Calculated properties

r²SCAN run on Sc3P2S (010) surface (space group #71) finished: work function Φ = 3.4 eV